Computed values

LiSCN (Pnma) was studied in r2SCAN+rVV10, where its unit-cell volume equals 233.8 Å³ and its number of formula units Z equals 4. Within r2SCAN+rVV10, tetragonal PdHf2 (I4/mmm) is found to have a unit-cell volume (6 atoms) of 114.2 Å³.